First-principles data

formula & symmetry & functional & result \\
\hline
triclinic C15H13ClN2O2S & P-1 & r2SCAN+rVV10 & sulfur electric field gradient (Vzz) 20.3 ×10²¹ V/m²; sulfur electric field gradient (EFG) asymmetry parameter 0.89; magnitude of e²qQ/h at the S site 34.1 MHz; maximum sulfur nuclear quadrupole resonance (NQR) frequency 19.2 MHz; chlorine electric field gradient (Vzz) 36.3 ×10²¹ V/m²; chlorine electric field gradient (EFG) asymmetry parameter 0.19 \\
Ba2SrTi2O7 & I4/mmm & r²SCAN & barium electric field gradient (Vzz) 0.033 ×10²¹ V/m²; barium electric field gradient (EFG) asymmetry parameter 0.00; magnitude of e²qQ/h at the Ba site 0.187 MHz; maximum barium nuclear quadrupole resonance (NQR) frequency 0.094 MHz; strontium electric field gradient (Vzz) 0.58 ×10²¹ V/m²; strontium electric field gradient (EFG) asymmetry parameter 0.00 \\
rhombohedral Sc8GeP3Se4 & R-3m & r²SCAN & germanium electric field gradient (Vzz) -0.10 ×10²¹ V/m²; germanium electric field gradient (EFG) asymmetry parameter 0.00; magnitude of e²qQ/h at the Ge site 0.459 MHz; maximum germanium nuclear quadrupole resonance (NQR) frequency 0.077 MHz; phosphorus electric field gradient (Vzz) 0.17 ×10²¹ V/m²; phosphorus electric field gradient (EFG) asymmetry parameter 0.60 \\
LuRhF7 & P21 & r²SCAN & lutetium electric field gradient (Vzz) 11.6 ×10²¹ V/m²; lutetium electric field gradient (EFG) asymmetry parameter 0.50; magnitude of e²qQ/h at the Lu site 976 MHz; maximum lutetium nuclear quadrupole resonance (NQR) frequency 204 MHz; rhodium electric field gradient (Vzz) -22.2 ×10²¹ V/m²; rhodium electric field gradient (EFG) asymmetry parameter 0.08 \\
YPt7Sb2P2 & I4/mmm & r²SCAN & yttrium electric field gradient (Vzz) -1.12 ×10²¹ V/m²; yttrium electric field gradient (EFG) asymmetry parameter 0.00; antimony electric field gradient (Vzz) -15.4 ×10²¹ V/m²; antimony electric field gradient (EFG) asymmetry parameter 0.00; magnitude of e²qQ/h at the Sb site 203 MHz; maximum antimony nuclear quadrupole resonance (NQR) frequency 60.8 MHz \\
trigonal cesium bismuth tin bromide CsBiSnBr6 & P312 & r2SCAN+rVV10 & cesium electric field gradient (Vzz) -0.48 ×10²¹ V/m²; cesium electric field gradient (EFG) asymmetry parameter 0.00; magnitude of e²qQ/h at the Cs site 0.040 MHz; maximum cesium nuclear quadrupole resonance (NQR) frequency 0.009 MHz; bismuth electric field gradient (Vzz) -1.59 ×10²¹ V/m²; bismuth electric field gradient (EFG) asymmetry parameter 0.00 \\
rhombohedral LiBiSeS & R3m & r²SCAN & lithium electric field gradient (Vzz) 0.023 ×10²¹ V/m²; lithium electric field gradient (EFG) asymmetry parameter 0.00; magnitude of e²qQ/h at the Li site 0.022 MHz; maximum lithium nuclear quadrupole resonance (NQR) frequency 0.011 MHz; bismuth electric field gradient (Vzz) 3.37 ×10²¹ V/m²; bismuth electric field gradient (EFG) asymmetry parameter 0.00 \\
hexagonal intermetallic Y3Mg3PtAu2 & P-62m & r²SCAN & yttrium electric field gradient (Vzz) -1.86 ×10²¹ V/m²; magnesium electric field gradient (Vzz) 0.83 ×10²¹ V/m²; magnesium electric field gradient (EFG) asymmetry parameter 0.15; magnitude of e²qQ/h at the Mg site 4.00 MHz; maximum magnesium nuclear quadrupole resonance (NQR) frequency 1.19 MHz \\
hexagonal intermetallic ScNb6Sn6 & P6/mmm & r²SCAN & scandium electric field gradient (Vzz) -1.98 ×10²¹ V/m²; scandium electric field gradient (EFG) asymmetry parameter 0.00; magnitude of e²qQ/h at the Sc site 10.5 MHz; maximum scandium nuclear quadrupole resonance (NQR) frequency 2.25 MHz; niobium electric field gradient (Vzz) -11.8 ×10²¹ V/m²; niobium electric field gradient (EFG) asymmetry parameter 0.88 \\
CaLa2YCo & P4/mmm & r²SCAN & calcium electric field gradient (Vzz) -0.17 ×10²¹ V/m²; calcium electric field gradient (EFG) asymmetry parameter 0.00; magnitude of e²qQ/h at the Ca site 0.164 MHz; maximum calcium nuclear quadrupole resonance (NQR) frequency 0.035 MHz; lanthanum electric field gradient (Vzz) -6.69 ×10²¹ V/m²; lanthanum electric field gradient (EFG) asymmetry parameter 0.57 \\
hexagonal intermetallic Mg6AuIn & P-6m2 & r²SCAN & indium electric field gradient (Vzz) -2.39 ×10²¹ V/m²; indium electric field gradient (EFG) asymmetry parameter 0.00; magnitude of e²qQ/h at the In site 44.7 MHz; maximum indium nuclear quadrupole resonance (NQR) frequency 7.45 MHz \\
rhombohedral Li2Ga3SbO8 & R-3m & r²SCAN & lithium electric field gradient (Vzz) -0.038 ×10²¹ V/m²; lithium electric field gradient (EFG) asymmetry parameter 0.00; magnitude of e²qQ/h at the Li site 0.037 MHz; maximum lithium nuclear quadrupole resonance (NQR) frequency 0.019 MHz; gallium electric field gradient (Vzz) -6.06 ×10²¹ V/m²; gallium electric field gradient (EFG) asymmetry parameter 0.59 \\